DFT results

According to r²SCAN with independent particles and r²SCAN's gap, where absorption reaches 1 per μm, ordered Ga0.5Al0.5Sb [P3m1, No. 156] (gap: own, wavelength: 589, thickness: 500) has a photon energy at which the absorption coefficient reaches 1 μm⁻¹ of 0.77 eV.

According to r²SCAN with independent particles and HSE06's gap, where absorption reaches 1 per μm, MgP4 [P21/c, No. 14] (gap: HSE06, wavelength: 589, thickness: 500) (remark: by direct transitions alone, 0.64 eV above the indirect gap) has a photon energy at which the absorption coefficient reaches 1 μm⁻¹ of 1.92 eV.